Simulation summary

Within DFT-PBEsol, ZrHfSr2O6 (P4/mmm) is found to have a volume of the conventional unit cell of 139.3 Å³, a number of formula units Z of 1 and a volume per atom of 13.93 Å³.

CuAu3 (P63/mmc) was studied in MACE-MPA-0 (machine-learned potential), where its volume of the conventional unit cell equals 134.0 Å³, its number of atoms in the cell equals 8 and its volume per atom equals 16.76 Å³.

SnNiPd2 (Fm-3m) was studied in DFT-r2SCAN, where its volume of the conventional unit cell (Z = 4) equals 241.5 Å³.

Within DFT-PBE, ZnSiPSb (Pmm2) is found to have a volume of the conventional unit cell of 94.24 Å³, a number of atoms in the cell of 4 and a volume per atom of 23.56 Å³.

Within DFT-PBEsol, HfPdTe2S2 (P2/m) is found to have a volume of the conventional unit cell of 134.0 Å³ and a number of atoms in the cell of 6.

NbSi2 (Cmcm) was studied in DFT (LDA), where its volume of the conventional unit cell (12 atoms) equals 175.0 Å³ and its volume per atom equals 14.58 Å³.

Within DFT-PBEsol, CdZn3Se2STe (Cm) is found to have a volume of the conventional unit cell (16 atoms) of 387.5 Å³.

SnSrNa2Br6 (R3) was studied in MACE-MPA-0 (machine-learned potential), where its volume of the conventional unit cell (hexagonal axes) equals 1033 Å³ and its number of atoms in the cell equals 30.

Within DFT-r2SCAN, DyIrSi3 (I4mm) is found to have a volume of the conventional unit cell of 169.6 Å³ and a number of atoms in the cell of 10.

Within PET-MAD-S 1.6 (machine-learned potential), Sn4Pd (Ccce) is found to have a volume of the conventional unit cell of 484.1 Å³, a number of formula units Z of 4 and a volume per atom of 24.21 Å³.

Sn2O3 (R-3) was studied in vdW-DF, where its volume of the conventional unit cell (hexagonal axes) equals 548.8 Å³ and its number of formula units Z equals 6.

Sc4O4I3Br (Cm) was studied in BEEF-vdW, where its volume of the conventional unit cell equals 561.2 Å³ and its number of atoms in the cell equals 24.

Y2TeSe (R3m) was studied in DFT-r2SCAN, where its volume of the conventional unit cell (hexagonal axes) equals 318.9 Å³ and its number of formula units Z equals 3.

TlAgTh (P63mc) was studied in DFT-PBE, where its volume of the conventional unit cell equals 156.7 Å³, its number of atoms in the cell equals 6 and its volume per atom equals 26.11 Å³.

CuSr2TeS5 (Cmc21) was studied in DFT-r2SCAN, where its volume of the conventional unit cell equals 841.3 Å³, its number of atoms in the cell equals 36 and its volume per atom equals 23.37 Å³.

Within DFT-r2SCAN, LiB3O5 (P21) is found to have a volume of the conventional unit cell of 130.3 Å³, a number of atoms in the cell of 18 and a volume per atom of 7.240 Å³.